Calculated properties

Formula & Space group & Method & Result \\
\hline
ZrWGe & P4/nmm & DFT (r2SCAN) & net magnetization 0.0 μ_B/atom \\
V2IrGe & P2_1/m & DFT (r2SCAN) & maximum integrated spin magnetization within an atomic sphere 1.12 Bohr magnetons \\